Simulation summary

Cs2K2CdP2 (space group R-3m), element: K | r²SCAN+rVV10, harmonic | r2SCAN+vdW rms vibrational amplitude of K per Cartesian direction at 298 K 0.202 Å